Within r²SCAN+rVV10, Ce1 K1 S4 Si1 (P21/m) is found to have a magnetic moment of 1.00 μB/formula unit.

Within r²SCAN+rVV10, Cl1 Cu3 Se3 Te1 (R3m) is found to have a magnetic moment of 0.00 μB/formula unit.

Cu8 Y1 (R-3m) was studied in r2SCAN, where its magnetic moment equals 0.00 μB/formula unit.

H1 I1 V1 (P63/mmc) was studied in PBE (remark: another spin order may be lower), where its magnetic moment equals 3.0 μB/formula unit.

La1 Mn4 Si4 Y1 (P4/mmm) was studied in r2SCAN, where its magnetic moment equals 0.00 μB/formula unit.

Al2 Co2 Ir1 Mn2 Pd1 (P-4m2) was studied in optPBE-vdW, where its magnetic moment equals 8.99 μB/formula unit.

Ca1 Nb2 O6 Sr1 (Pmn21) was studied in r2SCAN, where its magnetic moment equals 0.00 μB/formula unit.

Within r2SCAN, BaTiO3 (P63/mmc) is found to have a magnetic moment of 0.00 μB/formula unit.

Within r²SCAN+U+rVV10, CrTaO4 (chromium tantalate) (Cmmm) is found to have a magnetic moment of 0.00 μB/formula unit.

As4 Si1 Sn1 Zn2 (I-4) was studied in r2SCAN, where its magnetic moment equals 0.00 μB/formula unit.

Fe1 La2 O6 Ti1 (R-3) was studied in MS2, where its magnetic moment equals 0.09 μB/formula unit.

Within LAK, Fe1 O6 Sn2 Ta1 (P4/mmm) (remark: not the ground state) is found to have a magnetic moment of 4.99 μB/formula unit.